First-principles data

Q: What does r²SCAN give for K2ThF7 (space group C2/c)?
A: The F–F nearest-neighbor distance is 1.97 angstrom, the NN Th–F separation is 2.24 angstrom and the NN K–F separation is 2.65 angstrom.

Task: estimate the r²SCAN+rVV10 result for Ag2AuTe2 (space group C2/m).
Answer: real part of the dielectric constant at a wavelength of 633 nm 0.48 and absorptive part ε_2 of the complex permittivity for 633 nm light 10

Task: estimate the r²SCAN result for MgPt6Sb (space group P4/mmm).
Answer: Pt–Pt nearest-neighbor distance 2.76 angstrom, NN Mg–Pt separation 2.79 angstrom and NN Pt–Sb separation 2.81 angstrom

Task: estimate the r²SCAN result for ordered Mg0.5Zn0.5Lu (space group P4/mmm) (with the lattice vectors of MgLa2Zn).
Answer: min. optical phonon freq. at Γ (imag. as negative) 56.61 cm⁻¹, basal-plane resistivity due to electron-phonon scattering at room temperature 31.71 μΩ·cm, phonon contribution to the c-axis resistivity at room temperature 32.96 μΩ·cm, electron-phonon coupling strength λ 0.479 and electron MFP at room temperature 5.181 nm

Task: estimate the HSE06 with spin–orbit coupling result for the In0.1875Ga0.8125P0.625Sb0.375–Ge heterointerface grown on GaAs(110).
Answer: valence band offset (In0.1875Ga0.8125P0.625Sb0.375 relative to Ge) -0.241 eV, calculated energy gap of In0.1875Ga0.8125P0.625Sb0.375 1.093 eV and calculated energy gap of Ge 0.711 eV

Q: What does r²SCAN give for Ba2MgAu4In3 (space group P-4m2)?
A: The unscreened plasma energy of the conduction electrons is 4.13 eV, the lowest of the three principal unscreened plasma energies is 3.99 eV, the lowest plasmon energy is 8.63 eV, the −ε′/ε″ (633 nm) is 0.49, the solar-weighted absorptance of an optically thick sample is 35 % and the T_lum (film thickness 10 nm) is 27 %.

Q: What does r²SCAN give for As_Ge–Sb_Ge in argutite (germanium dioxide)?
A: The complex binding energy ((As_Ge-Sb_Ge)^{2+} formed from As_Ge^{+} + Sb_Ge^{+}, > 0 is attractive) is -0.34 eV and the complex binding energy ((As_Ge-Sb_Ge)^{0} formed from As_Ge^{-} + Sb_Ge^{+}, > 0 is attractive) is 0.46 eV.

Task: estimate the r²SCAN result for rhombohedral perovskite LaCuO3 (calculated at 600 K).
Answer: median mean free path of heat-carrying phonons 0.98 nm, median group velocity of heat-carrying phonons 2.7 km s⁻¹ and median lifetime of the phonons responsible for heat conduction 0.49 ps

Q: What does r²SCAN+U give for a random alloy of V0.375Ti0.625O2 (space group Pmma) (remark: The cell didn't keep the structure that is given, since the atoms of one kind of site moved 0.10 Å together, so its values are those of a distorted form)?
A: The volume is 10.2 Å³ per atom.

Q: What does r²SCAN+U give for Sr3Co2O6 (space group C2/c)?
A: The maximum spin moment within an atomic sphere is 2.94 μ_B.

Q: What does r²SCAN+rVV10 give for Fm-3m Co2FeAl(110) on Fd-3m MgAl2O4(110) (remark: this method failed a lab check: work of separation)?
A: The work of separation per unit area is 1.34 J/m2.

Task: estimate the r²SCAN+rVV10 result for BaTb2S4 (space group Pnma).
Answer: energy separation ΔE to the next valence band 0.01 eV

Q: What does HSE06 give for Ba2Bi2O5 (space group P2_1/m)?
A: The total magnetic moment per atom is 0.00 μB/atom.

Q: What does HSE12 give for Ba_Sr in Sr2PdGa10 (space group I4/mmm) (1 in every 4 substituted)?
A: The average DOS within approximately ±0.4 eV of the Fermi level is 0.214 states/eV per atom.

Q: What does r²SCAN+rVV10 give for FeS (space group Cmme) (at 600 K)?
A: The phononic part of the thermal conductivity for heat flow along the crystallographic a axis is 7.8 W/(m·K), the b-axis lattice thermal conductivity is 8.8 W/(m·K) and the lattice thermal conductivity κ_l in the c direction is 1.2 W/(m·K).

Task: estimate the r²SCAN result for Y4ZnSe3 (space group Pm-3m).
Answer: Bader volume averaged over Y sites 16.6 Å³, Bader volume averaged over Zn sites 32.4 Å³ and Bader volume averaged over Se sites 31.7 Å³